* RbAuGa$_{2}$Br$_{8}$ [P-3]: r2SCAN+rVV10 density-of-states mass of conduction electrons 0.34 mₑ, effective conduction band density of states (300 K) 4.9e+18 cm⁻³, energy separation to the next conduction band 1.32 eV, hole mass 4.1 mₑ, density of states effective mass of holes 7.7 mₑ, valence-band effective DOS at 300 K 5.3e+20 cm⁻³
* CsTlSnSe$_{3}$ [C2/m]: r2SCAN+rVV10 density-of-states mass of conduction electrons 1.9 mₑ, effective conduction band density of states (300 K) 6.4e+19 cm⁻³, energy separation to the next conduction band 0.26 eV, hole mass 1.5 mₑ, density of states effective mass of holes 3.8 mₑ, valence-band effective DOS at 300 K 1.9e+20 cm⁻³